DFT results

Q: What does r²SCAN give for Sr4MgFe2O6S2 in P-4m2?
A: The net moment is 0.00 μB per formula unit.

Q: What does r2SCAN+rVV10 give for ZnAl2Te in P4/mmm?
A: The net moment is 0.00 μB per formula unit.

Task: estimate the MGGAC result for FeNi5 in Cmmm.
Answer: net moment 6.63 μB per formula unit

Task: estimate the r2SCAN+U result for MnHfO3 in R3c.
Answer: net moment 0.00 μB per formula unit

Q: What does r2SCAN+rVV10 give for Na2Be(CO3)2 in C2/c?
A: The net moment is 0.00 μB per formula unit.

Task: estimate the r²SCAN result for Yb2PdGe6 in Amm2.
Answer: net moment 0.00 μB per formula unit

Q: What does r2SCAN+rVV10 give for FePdSnGeS4 in P1?
A: The net moment is 0.04 μB per formula unit.

Q: What does PBEsol give for Hf3Tc3BeGe2 in P-62m?
A: The net moment is 0.00 μB per formula unit.

Task: estimate the HSE06 result for Bi2Mn2O3Se2 in I4/mmm.
Answer: net moment 0.00 μB per formula unit

Task: estimate the r2SCAN+rVV10 result for Tl3CuBr6 in P2_1/c.
Answer: net moment 0.00 μB per formula unit

Task: estimate the r2SCAN+U result for FeVF4 in P2_1/c.
Answer: net moment 0.00 μB per formula unit

Q: What does PBE give for NaBiTi2O6 (NBT) in R3?
A: The net moment is 0.00 μB per formula unit.

Q: What does MS1 give for NbMn2Fe in P4/mmm (remark: another spin order may be lower)?
A: The net moment is 4.38 μB per formula unit.

Task: estimate the r²SCAN result for Pd6MnCoPt2Ni14 in Fmm2 (remark: another spin order may be lower).
Answer: net moment 19.77 μB per formula unit

Q: What does LDA give for MnZnBr4 in P2/m (remark: another spin order may be lower)?
A: The net moment is 5.00 μB per formula unit.

Q: What does PBEsol give for La2MnTiS6 in Fm-3m (remark: another spin order may be lower)?
A: The net moment is 2.81 μB per formula unit.

Q: What does r2SCAN+rVV10 give for Rb2HgSnTe4 in I-42m?
A: The net moment is 0.00 μB per formula unit.

Q: What does r²SCAN give for Rb2K(CO3)2 in C2/m?
A: The net moment is 1.00 μB per formula unit.

Q: What does r2SCAN+rVV10 give for Hg3Al2S2Br4 in P-1?
A: The net moment is 0.00 μB per formula unit.

Q: What does r²SCAN give for Fe7AlN2 in Fm-3m?
A: The net moment is 17.29 μB per formula unit.

Task: estimate the HSE06 result for Ni9In2Sb in P-3m1 (remark: doubtful: the cell isn't fully relaxed; another spin order may be lower).
Answer: net moment 5.02 μB per formula unit

Task: estimate the PBEsol result for La6IrRhO14 in C2/m (remark: doubtful; another spin order may be lower).
Answer: net moment 1.19 μB per formula unit

Q: What does r²SCAN give for Ca7AlMo8O32 in P1?
A: The net moment is 0.00 μB per formula unit.

Task: estimate the LDA result for TiMo2ReS8 in P3m1.
Answer: net moment 0.00 μB per formula unit